r²SCAN gives Mn3 P2 Zn1 in P-4m2 a unit-cell volume (Z = 1) of 90.90 Å³ and a volume per atom of 15.15 Å³. DFT-LDA gives silicon-I a unit-cell volume of 159.1 Å³ and a number of atoms in the cell of 8.